Calculated properties

PbIrScMg in F-43m, No. 216 by PET-OMat-S (machine-learned potential) → elastic stiffness constant C11 96.19 GPa, elastic stiffness constant C12 100.8 GPa, elastic stiffness constant C44 46.51 GPa
AlSnMn2 in P4/mmm, No. 123 by DFT (PBEsol) (remark: doubtful: the cell is unstable against strain in DFT) → elastic stiffness constant C11 64.13 GPa, elastic stiffness constant C12 125.4 GPa, elastic stiffness constant C13 61.12 GPa, elastic stiffness constant C33 250.6 GPa, elastic stiffness constant C44 51.13 GPa
NbCsO3 in R3m, No. 160 by DFT-LDA (remark: doubtful: the cell is unstable against strain in DFT) → elastic stiffness constant C11 191.5 GPa, elastic stiffness constant C12 64.34 GPa, elastic stiffness constant C13 31.48 GPa, elastic stiffness constant C33 203.1 GPa, elastic stiffness constant C44 16.50 GPa, Hill-averaged shear modulus G_H 38.56 GPa
Mg7Si4O16H2 in C2, No. 5 by AM05 (remark: in the model cell's axes, which needn't be the real crystal's) → elastic stiffness constant C11 242 GPa, elastic stiffness constant C12 61.3 GPa, elastic stiffness constant C13 82.4 GPa, elastic stiffness constant C33 265 GPa, elastic stiffness constant C44 83.3 GPa, elastic stiffness constant C66 78.3 GPa
B2 AlFe by BEEF-vdW (remark: in the listed cell's axes, as a mean over any domains of the calculated P4/mmm structure) → elastic stiffness constant C11 222 GPa, elastic stiffness constant C12 89.1 GPa, elastic stiffness constant C13 89.1 GPa, elastic stiffness constant C33 222 GPa, elastic stiffness constant C44 131 GPa, elastic stiffness constant C66 131 GPa
ZnIr2Y3 in P4/mmm, No. 123 by DFT (PBEsol) (remark: doubtful: the cell is unstable against strain in DFT) → elastic stiffness constant C11 117.2 GPa, elastic stiffness constant C12 132.7 GPa, elastic stiffness constant C13 78.21 GPa, elastic stiffness constant C33 143.5 GPa, elastic stiffness constant C44 54.73 GPa
V2Ti in Fd-3m, No. 227 by PET-OMat-S (machine-learned potential) → elastic stiffness constant C11 111.8 GPa, elastic stiffness constant C12 130.5 GPa, elastic stiffness constant C44 -0.14 GPa